First-principles data

## Tl₃RhF₇ (P1)
HSE results
highest Rh on-site moment magnitude within atom-centered spheres: 0.58 Bohr magnetons

## Tl₂CrCl₄ (I4/mmm)
HSE results
highest Cr on-site moment magnitude within atom-centered spheres: 3.47 Bohr magnetons

## MnCr₂TaO₈ (Cmmm)
HSE results
highest Mn on-site moment magnitude within atom-centered spheres: 2.57 Bohr magnetons
highest Cr on-site moment magnitude within atom-centered spheres: 2.16 Bohr magnetons
highest O on-site moment magnitude within atom-centered spheres: 0.37 Bohr magnetons

## Rb₂CoAuO₄ (Amm2)
HSE results
highest Co on-site moment magnitude within atom-centered spheres: 1.69 Bohr magnetons

## BaSrYWO₆ (P-1)
HSE results
highest W on-site moment magnitude within atom-centered spheres: 0.41 Bohr magnetons

## Rb₂CrF₅ (Pnma)
HSE results
highest Cr on-site moment magnitude within atom-centered spheres: 2.39 Bohr magnetons

## Zn₂V₄O₉ (P-1)
HSE results
highest V on-site moment magnitude within atom-centered spheres: 1.45 Bohr magnetons

## BaAgCuCl₅ (C2/c)
HSE results
highest Cu on-site moment magnitude within atom-centered spheres: 0.63 Bohr magnetons

## CeDyHo₂N₄ (P2/m)
HSE results
remark: 4f moments left out
highest Ce on-site moment magnitude within atom-centered spheres: 0.72 Bohr magnetons

## RbTl₂WF₆ (C2/m)
HSE results
highest W on-site moment magnitude within atom-centered spheres: 1.49 Bohr magnetons

## Mn₂VCl₆ (C2/m)
HSE results
highest Mn on-site moment magnitude within atom-centered spheres: 4.50 Bohr magnetons
highest V on-site moment magnitude within atom-centered spheres: 2.50 Bohr magnetons

## Cu₆RhF₁₂ (R-3)
HSE results
highest Cu on-site moment magnitude within atom-centered spheres: 0.44 Bohr magnetons